Simulation summary

* YbF₃ (#62): DFT (r2SCAN) energy spacing ΔE between the α- and β-spin valence-band tops 0.93 eV